DFT results

formula & space group & functional & result \\
\hline
Ir2NbTe6 & C2/m & r2SCAN+rVV10 & volume of the unit cell (Z = 2) 456.3 Å³ \\
W5NbAl2 & Cmmm & PET-MAD-S 1.6 (machine-learned potential) & conventional cell volume (32 atoms) 504.3 Å³; volume per atom 15.76 Å³ \\